Simulation summary

W3CoB4 (space group Pmm2) by DFT (r2SCAN) → perceptual lightness L* 78, CIELAB a* (+ red, − green) -1, yellowness (b*) 4, chroma (C*ab) 4